DFT results

[r²SCAN] strontium copper chromium oxide (SrCuCr2O8) [P-1, No. 2], T = 300 K: heat-carrier mean free path (median) = 2.7 nm, thermal-conductivity-weighted median phonon group velocity = 2.2 km s⁻¹, median lifetime of the phonons responsible for heat conduction = 1.3 ps
[r2SCAN with HSE06 band edges] layered LiNbO2, O vacancy defect: number of unpaired electrons in the 0 charge state = 0.00, number of unpaired electrons in the -1 charge state = 1, number of unpaired electrons in the -2 charge state = 0.00
[r2SCAN+rVV10] Rb3LiU2Te6 [C2/m]: U-site μ_spin magnitude (incl. SOC) = 2.07 Bohr magnetons, net spin moment with SOC = 3.82 μB per formula unit
[r2SCAN with HSE06's shift] amorphous Ge49Te28Se23 (remark: a learned potential made the glass; this method failed a lab check: Tauc gap, between like materials): theoretical Tauc gap = 0.419 eV
[r2SCAN+U] Ba2UVO6 [R-3m]: density = 7.47 g cm⁻³
[r²SCAN] ScPd4Ga [C2/m]: rigidity modulus = 40.3 GPa, Young's modulus = 111 GPa, Poisson's ratio ν = 0.38, density = 9.65 g cm⁻³, inverse volume compressibility = 151 GPa, A^U = 2.2
[r2SCAN+rVV10] Rb2NaRhCl6 [P-3m1]: Rb-projected mean phonon frequency = 64 cm⁻¹, Na-projected mean phonon frequency = 192 cm⁻¹, Rh-projected mean phonon frequency = 199 cm⁻¹, Cl-projected mean phonon frequency = 179 cm⁻¹
[r²SCAN] CsTa16C8P4O2Se6 [P-6m2, No. 187]: E_f = -1.04 eV/atom
[r2SCAN+rVV10] Na4EuSi2Po6 [C2]: nearest-neighbour spacing d(Si–Si) = 2.36 Å, distance between the nearest silicon and polonium atoms = 2.62 Å, distance between the nearest sodium and polonium atoms = 3.26 Å, distance between the nearest europium and polonium atoms = 3.34 Å
[r²SCAN] Ta2TiGe [Cmcm]: theoretical bandgap energy = 0.00 eV
[r2SCAN+rVV10] Na3Sc2SbTe6 [C2/m], 121Sb Mössbauer spectrum: δ(Sb) relative to InSb = -6.97 mm/s, Sb quadrupole coupling constant = 1.34 mm/s, EFG Vzz (Sb) = -3.05 ×10²¹ V/m², EFG asymmetry (Sb) = 0.02
[r2SCAN+rVV10] CuPt2F12 [P-1], at 300 K: phonon thermal conductivity (κph) = 2.1 W/m-K, κL (isotopically pure) = 2.1 W/m-K, κ_lat (grain size 100 nm) = 1.7 W/m-K, phonon thermal diffusivity Dph = 0.75 mm²/s, ρc_v = 2.82 MJ/(m³ K), heat-capacity-weighted mean anharmonic linewidth relative to frequency (%) = 3.0
[r²SCAN] Ca2PaRh2 intermetallic [C2/c, No. 15]: ħω_p = 2.25 eV, √⟨v_F²⟩ = 2.71 ×10⁵ m/s, interconnect figure of merit ρλ = 28.8 ×10⁻¹⁶ Ω m², plasma frequency along the direction where it is lowest = 1.68 eV, highest plasma frequency ωp in any direction = 3.03 eV, product of resistivity and electron mean free path along the most favourable axis = 17.4 ×10⁻¹⁶ Ω m²
[r²SCAN] Sc2IrGa3 intermetallic [P63/mmc, No. 194]: electronic DOS at the Fermi energy = 0.16 per eV per atom
[r2SCAN with HSE06 band edges] NdCuS2 [P21/c], Cl on S's site, site 4e at 0.09 0.73 0.5, in the growth that favours it most: formation energy at the VBM for charge state +1 = -0.23 eV, formation energy at the VBM for charge state 0 = 1.82 eV
[r²SCAN] AgGeTeO6 [C2, No. 5]: V/N = 11.9 Å³/atom